With DFT-r2SCAN, we obtain for InZnGeN3 (Pna2_1) a ρ_calc of 6.45 g/cm3, a signed distance to the hull of all other phases (positive above) of 33 meV/atom and a cohesive energy of 3.91 eV atom⁻¹.
With r2SCAN+rVV10, we obtain for LaBi2 (Cmmm) a ρ_calc of 9.68 g/cm3.
With DFT-r2SCAN, we obtain for GaCu3Mn6 (P4mm) a ρ_calc of 7.23 g/cm3, a signed distance to the hull of all other phases (positive above) of 39 meV/atom, a cohesive energy of 3.50 eV atom⁻¹ and a total density of states (TDOS) at EF of 0.25 per eV per atom.
With DFT-r2SCAN, we obtain for Ca5P3H (P63/mcm) a ρ_calc of 2.53 g/cm3.
Calculations on a-Ge15Te20Se65 (at.%) with r2SCAN+rVV10 (remark: a learned potential made the glass) yield a volumetric mass density of 4.608 g/cm3, a tensile modulus of 15.495 GPa, a mean number of nearest neighbours of 2.333, a mean bond length ⟨d⟩ of 2.459 Å and an energy of formation ΔEf of -0.039 eV atom⁻¹.
Calculations on Mg2Si3 (Pnnm) with DFT-r2SCAN yield a ρ_calc of 2.292 g/cm3, a mean NN distance of 2.527 Å, an a-axis length of 5.698 Å, a unit cell dimension b of 6.439 Å, a c of 5.247 Å and an average Si-site bond length (first coordination sphere) of 2.391 Å.
With a learned potential, we obtain for a-Ge21Si12Sb19Te38.4Se9.6 (at.%) a volumetric mass density of 5.032 g/cm3, an atom density of 30.814 atoms/nm³ and a mean number of nearest neighbours per atom of 3.003.
With a learned potential, we obtain for a-Si0.72La0.23Al0.05O1.11N0.5 a volumetric mass density of 3.684 g/cm3, an atom density of 73.967 atoms/nm³ and a mean cation co-ordination number of 4.730.
Calculations on ordered GaSb0.75As0.25 (I-42m) with r2SCAN+rVV10 yield a ρ_calc of 5.56 g/cm3, a signed distance to the hull of all other phases (positive above) of 15 meV/atom and a cohesive energy of 3.20 eV atom⁻¹.
With r2SCAN+U, we obtain for MnWO4 (P2/c) a ρ_calc of 7.22 g/cm3 and a signed distance to the hull of all other phases (positive above) of -96 meV/atom. Measurements on it find a density of 7.1 g/cm³ (huebnerite).
Calculations on PdIn3 (Cmcm) with revTPSS yield a ρ_calc of 8.96 g/cm3 and a total density of states (TDOS) at EF of 0.30 per eV per atom.
With r2SCAN+rVV10, we obtain for a-La2O3–HfO2 (90.5 mol% La2O3, 9.5 mol% HfO2) (remark: a learned potential made the glass) a volumetric mass density of 6.369 g/cm3, a tensile modulus of 74.446 GPa, a mean number of nearest neighbours around a cation of 6.325, a mean bond length ⟨d⟩ of 2.436 Å and an energy of formation ΔEf of -3.655 eV atom⁻¹.
Calculations on AuPt6K3B2 (R-3m) with DFT-r2SCAN yield a ρ_calc of 11.83 g/cm3, a signed distance to the hull of all other phases (positive above) of -23 meV/atom, a cohesive energy of 4.75 eV atom⁻¹ and a total density of states (TDOS) at EF of 0.29 per eV per atom.
With HSEsol, we obtain for ZnPb11Cs12Br24Cl12 (C2/m) (no spin) a ρ_calc of 4.89 g/cm3.
With r2SCAN+rVV10, we obtain for amorphous Si79Al21 oxide (remark: a learned potential made the glass) a volumetric mass density of 2.321 g/cm3, a tensile modulus of 70.905 GPa, a mean number of nearest neighbours around a cation of 4.005, a mean bond length ⟨d⟩ of 1.648 Å and an energy of formation ΔEf of -2.987 eV atom⁻¹.
Calculations on Al5Ni2Nd3 (Immm) with DFT-r2SCAN yield a ρ_calc of 5.29 g/cm3, a signed distance to the hull of all other phases (positive above) of 194 meV/atom and a total density of states (TDOS) at EF of 0.62 per eV per atom.
Calculations on a-Nb2O5–TiO2–Al2O3–SiO2 (48.8 mol% Nb2O5, 31.5 mol% TiO2, 8.7 mol% Al2O3, 11 mol% SiO2) with r2SCAN+rVV10 (remark: a learned potential made the glass) yield a density d of 4.12 g/cm3.
Calculations on a-ZrO2–Ta2O5–Al2O3 (67.5 mol% ZrO2, 22.5 mol% Ta2O5, 9.9 mol% Al2O3) with r2SCAN+rVV10 (remark: a learned potential made the glass) yield a volumetric mass density of 6.094 g/cm3, a tensile modulus of 115.316 GPa, a mean number of nearest neighbours around a cation of 5.964, a mean bond length ⟨d⟩ of 2.041 Å and an energy of formation ΔEf of -3.357 eV atom⁻¹.
With r2SCAN+rVV10, we obtain for rock-salt MgTe a ρ_calc of 4.85 g/cm3 and a cohesive energy of 3.15 eV atom⁻¹. Experiment gives MgTe (phase not stated) a cohesive energy of 2.86 eV per atom (heats of formation). Experiment gives MgTe (wurtzite, P63mc) a density of 3.85 g/cm³.
Calculations on Dy2Pb2O7 (Fd-3m) with DFT-r2SCAN yield a ρ_calc of 9.37 g/cm3 and a signed distance to the hull of all other phases (positive above) of -35 meV/atom.
With DFT-r2SCAN, we obtain for ZnPd4As (Pnma) a ρ_calc of 10.34 g/cm3, a signed distance to the hull of all other phases (positive above) of 31 meV/atom, a cohesive energy of 3.87 eV atom⁻¹ and a total density of states (TDOS) at EF of 0.36 per eV per atom.
With DFT-r2SCAN, we obtain for Fe5LaP3 (P4mm) a ρ_calc of 6.64 g/cm3, a signed distance to the hull of all other phases (positive above) of 119 meV/atom, a cohesive energy of 4.67 eV atom⁻¹ and a total density of states (TDOS) at EF of 0.56 per eV per atom.
Calculations on RbSc3Ta2Te2O16 (P2/c) with DFT-r2SCAN yield a ρ_calc of 5.94 g/cm3, a signed distance to the hull of all other phases (positive above) of 87 meV/atom and a cohesive energy of 5.88 eV atom⁻¹.
With DFT-PBEsol, we obtain for Ru4NdLa4As2P2O6 (I4/mmm) a ρ_calc of 7.19 g/cm3, a signed distance to the hull of all other phases (positive above) of 47 meV/atom and a total density of states (TDOS) at EF of 0.29 per eV per atom.
With DFT-r2SCAN, we obtain for Lu2SrO4 (Pnma) a ρ_calc of 8.56 g/cm3 and a cohesive energy of 6.75 eV atom⁻¹.
Calculations on InLi2I3 (Cmcm) with vdW-DF3-opt2 yield a ρ_calc of 4.55 g/cm3 and a signed distance to the hull of all other phases (positive above) of 25 meV/atom.
With DFT-r2SCAN, we obtain for W2C (Pbcn) a ρ_calc of 16.89 g/cm3, a cohesive energy of 7.86 eV atom⁻¹ and a total density of states (TDOS) at EF of 0.454 per eV per atom. When W2C (hexagonal) is measured, the cohesive energy is 8.44 eV per atom (atomization energy from thermochemical data at 298 K). When W2C (β) is measured, the density is 17.34 g/cm³ (X-ray density).
With r2SCAN+U, we obtain for Mn3NiLa4O12 (P-1) a ρ_calc of 6.77 g/cm3, a signed distance to the hull of all other phases (positive above) of 1 meV/atom and a total density of states (TDOS) at EF of 0.06 per eV per atom.
Calculations on a-TiO2–HfO2–Ta2O5 (64.6 mol% TiO2, 31.2 mol% HfO2, 4.2 mol% Ta2O5) with r2SCAN+rVV10 (remark: a learned potential made the glass) yield a volumetric mass density of 5.966 g/cm3, a tensile modulus of 120.469 GPa, a mean number of nearest neighbours around a cation of 5.877, a mean bond length ⟨d⟩ of 1.996 Å and an energy of formation ΔEf of -3.384 eV atom⁻¹.
Calculations on Na3(CO3)F (R-3c) with r2SCAN+rVV10 yield a ρ_calc of 2.83 g/cm3, a signed distance to the hull of all other phases (positive above) of 4 meV/atom and a cohesive energy of 4.74 eV atom⁻¹.
Calculations on Ba4CaCu2O9C (Pmm2) with r2SCAN+U+rVV10 yield a ρ_calc of 5.33 g/cm3 and a signed distance to the hull of all other phases (positive above) of 24 meV/atom.
Calculations on ScS (P6_3/mmc) with DFT-PBEsol yield a ρ_calc of 3.684 g/cm3, a mean NN distance of 2.594 Å, an a-axis length of 3.554 Å, a c of 6.348 Å and a ⟨d⟩ from the S site to its 6 NNs of 2.594 Å. In experiments on ScS (Fm-3m), the density is 3.66 g/cm³ (x-ray).